Hg5SSe4 (I4/mmm) by TM => volume of the unit cell 455.3 Å³, number of atoms in the cell 20, volume per atom 22.77 Å³
C2P2Te3 (Pnma) by rVV10 => volume of the unit cell 812.2 Å³, number of formula units Z 4